Calculated properties

r²SCAN predicts that Ti2Bi [I4/mmm] has a resistivity times mean free path along worst axis of 126 ×10⁻¹⁶ Ω m².

r²SCAN gives Hf5Ge3N [P63/mcm] a resistivity times mean free path along worst axis of 34.4 ×10⁻¹⁶ Ω m².

r²SCAN predicts that Hf3RuGa3 [Cmcm] has a resistivity times mean free path along worst axis of 27.1 ×10⁻¹⁶ Ω m².

r²SCAN predicts that Ba4AgAuO [Cmcm] has a resistivity times mean free path along worst axis of 65.1 ×10⁻¹⁶ Ω m².

r²SCAN predicts that Sc3Ni2Si4 [Pnma] has a resistivity times mean free path along worst axis of 43.7 ×10⁻¹⁶ Ω m².

r²SCAN gives Mg14HfAl [Amm2] a resistivity times mean free path along worst axis of 21.4 ×10⁻¹⁶ Ω m².

r²SCAN predicts that Ca2RhCuIn [Imm2] has a resistivity times mean free path along worst axis of 20.9 ×10⁻¹⁶ Ω m².

r²SCAN predicts that Sc5ZnIn3 [P63/mcm] has a resistivity times mean free path along worst axis of 39.3 ×10⁻¹⁶ Ω m².

r²SCAN predicts that TiCu2Zn [P4/mmm] has a resistivity times mean free path along worst axis of 9.80 ×10⁻¹⁶ Ω m² and a spin polarisation of current of 0.0 %.

r²SCAN gives Tb4ZrAl15 [R-3m] a resistivity times mean free path along worst axis of 29.3 ×10⁻¹⁶ Ω m².

r²SCAN gives Ti4N3 [Cmmm] a resistivity times mean free path along worst axis of 14.0 ×10⁻¹⁶ Ω m².

r²SCAN predicts that SrAu9Sn2 [R-3m] has a resistivity times mean free path along worst axis of 22.8 ×10⁻¹⁶ Ω m².